First-principles data

Calculations on GeO8Pb2Si (space group Cmm2, no. 35) with DFT (PBEsol) yield a unit cell volume of 267.9 Å³ and a number of formula units Z of 2.